Simulation summary

Task: estimate the DFT (r2SCAN) result for Ag2Ca3Ge (P4/mmm, #123).
Answer: cell volume V (6 atoms) 146.7 Å³

Task: estimate the r2SCAN+U result for BaTiV2O6 (Cmc21).
Answer: cell volume 580.0 Å³ and number of atoms in the cell 40